Simulation summary

Crystal; Symmetry; Functional; Result
AlCu2Nb; #225; LDA; "DOS within ~0.2 eV of EF 0.710 states/eV per atom; avg. Fermi velocity vF 3.038 10⁵ m/s; modulus of rigidity (Hill average) 44.19 GPa; E_VRH 122.5 GPa; C11 204.4 GPa; C12 165.8 GPa"
NbTi; #65; LDA; "DOS within ~0.2 eV of EF 1.653 states/eV per atom; avg. Fermi velocity vF 3.720 10⁵ m/s"
AlMoNiW; #216; r²SCAN; "DOS within ~0.2 eV of EF 0.776 states/eV per atom; avg. Fermi velocity vF 3.253 10⁵ m/s; modulus of rigidity (Hill average) 75.51 GPa; E_VRH 203.6 GPa; C11 282.7 GPa; C12 194.1 GPa"
lanthanum hexaboride (LaB6); #221; GGA-PBE; DOS within ~0.2 eV of EF 0.133 states/eV per atom